Simulation summary

1. HfAg (space group Cmcm): r2SCAN volume of the conventional unit cell (8 atoms) 157.7 Å³
2. NiSn4 (space group Fmmm): r2SCAN volume of the conventional unit cell (20 atoms) 472.7 Å³
3. monoclinic ordered AlGaTe$_{0.5}$S$_{0.5}$Se$_2$ (space group Pm): HSE06+D3(BJ) volume of the conventional unit cell 223.0 Å³, number of atoms in the cell 10
4. β-Ti$_3$Au (space group Pm$\bar{3}$n): HSE06+D3 volume of the conventional unit cell 124.1 Å³, number of atoms in the cell 8